DFT results

r²SCAN predicts that Ga2Zn2La [No. 129] has a La-5d N(EF) per eV per La atom of 0.51, a La-4f N(EF) per eV per La atom of 0.084, a Zn-3d N(EF) per eV per Zn atom of 0.013, a Ga-4s N(EF) per eV per Ga atom of 0.032 and a Ga-4p N(EF) per eV per Ga atom of 0.30. r²SCAN gives Tc2O3F3 [No. 148] an unscreened plasma frequency of 2.18 eV, a vF,rms of 2.73 ×10⁵ m/s, a λ × ρ0 of 31.3 ×10⁻¹⁶ Ω m², a lowest free-carrier plasma energy of 0.71 eV, a maximum plasma energy ħω_p of 2.62 eV and a figure of merit ρλ along the optimal transport axis of 21.7 ×10⁻¹⁶ Ω m². BEEF-vdW predicts that Cu2PtHf [No. 123] has a lowest q = 0 optical phonon frequency ν_opt (minus sign if imaginary) of 76.28 cm^-1. r²SCAN predicts that cubic Na3SbSe4 [No. 217] (remark: signs depend on the cell's orientation) has a SHG tensor component d14 of 33.2 pm/V. r²SCAN predicts that GdZn [Pm-3m] has a Gd-5d N(EF) per eV per Gd atom of 0.86, a Gd-4f N(EF) per eV per Gd atom of 0.043 and a Zn-3d N(EF) per eV per Zn atom of 0.008. r2SCAN+rVV10 shifted to the HSE06 gap gives OsAgTlCl6 [No. 5] a zero-frequency electronic refractive index of 2.18, a high-frequency relative permittivity of 4.77, an index of refraction at 589 nm of 2.60, a long-wavelength birefringence of 0.061, a birefringence (λ = 589 nm) of 0.507 and a direct optical absorption onset E_onset at 1 μm⁻¹ of 1.48 eV. PBEsol gives Ag2BaSiSe4 [No. 23] a V/N of 25 Å³/atom. r²SCAN predicts that ThS2 [No. 225] has an energy above the convex hull of 0.0 meV/atom, an E_coh of 6.26 eV atom⁻¹, a theoretical density of 6.60 g cm⁻³ and an E_form (SOC) of -2.309 eV atom⁻¹. Measurements on ThS2 (Pnma) find a cohesive energy of 6.15 eV per atom (heats of formation) and a density of 7.3 g/cm³ (pycnometry). Measurements on ThS2 (orthorhombic, Pnma) find a formation enthalpy of -627.6 kJ/mol (298 K). r2SCAN+rVV10 gives C13H15NO5S [No. 2] an energy above the convex hull of 257 meV/atom, an E_coh of 4.77 eV atom⁻¹ and a theoretical density of 1.53 g cm⁻³. r²SCAN gives Er4Os7Ge6 [Im-3m] an Im ε_inter at ħω = 3 eV of 12 and an Im ε_inter at ħω = 5 eV of 13. r2SCAN+rVV10 gives cubic BaZrO3(110) covered by A15 Nb3Au(110) a minimum interfacial distance of 2.10 Å and an interface dipole potential of 1.47 eV. the study of adsorption in HSE06 (starting from r2SCAN+rVV10's structures) gives the (110) surface of MgGeAs2 [I-42d] an E_ads(H) from HSE06 of 0.09 eV.